Fe7Ge6Ti4 (space group Im-3m) was studied in r2SCAN, where its unit cell volume equals 466.1 Å³ and its number of atoms in the cell equals 34.
Within r2SCAN+rVV10, GeIn2Se2Sn (space group R3m) is found to have a volume of the conventional unit cell (hexagonal axes) of 529.6 Å³ and a number of formula units Z of 3.
Within PBEsol, Mg3S2Se (space group Immm) is found to have a unit cell volume of 220.0 Å³, a number of formula units Z of 2 and a volume per atom of 18.33 Å³.
WMn (space group Cmm2) was studied in PBEsol, where its cell volume V equals 160.6 Å³ and its number of formula units Z equals 6.
LaLuRb2S4 (space group C2/m) was studied in MACE-MPA-0 (machine-learned potential), where its unit cell volume (16 atoms) equals 460.5 Å³.
Cd3Mn3B4O12 (space group R3) was studied in PBE+U, where its unit-cell volume (hexagonal axes) equals 841.5 Å³ and its number of atoms in the cell equals 66.
Ge5P6 (space group C2/m) was studied in HSE06, where its unit-cell volume (Z = 4) equals 1056 Å³ and its volume per atom equals 24.01 Å³.
Within PET-MAD-S 1.6 (machine-learned potential), SrInSn (space group P63/mmc) is found to have a volume of the unit cell (Z = 4) of 378.8 Å³.
AlO3Sc (space group C2/m) was studied in rigid-ion Morse (force field), where its volume of the conventional unit cell equals 218.0 Å³ and its number of atoms in the cell equals 20.
Au2Rb2Se3 (space group C2/c) was studied in r2SCAN+rVV10, where its cell volume (28 atoms) equals 858.8 Å³.
AuCa2GeSi2 (space group Fmmm) was studied in r2SCAN, where its cell volume V equals 1039 Å³ and its number of atoms in the cell equals 48.
AlGaPBi (space group Cc) was studied in PET-MAD-S 1.6 (machine-learned potential), where its volume of the unit cell equals 408.3 Å³ and its number of formula units Z equals 4.
Within SOGGA11, Co4NbP4Ta3 (space group Pm) is found to have a unit cell volume (12 atoms) of 158.1 Å³.
Ge5P8Si (space group Cc) was studied in HSE06, where its unit cell volume equals 1203 Å³ and its number of formula units Z equals 4.
Within r2SCAN, Lu4O (space group Pm-3m) is found to have a unit cell volume (Z = 1) of 109.9 Å³.
Within r2SCAN, CsSe2Y (space group R3m) is found to have a unit-cell volume (hexagonal axes, Z = 3) of 392.6 Å³.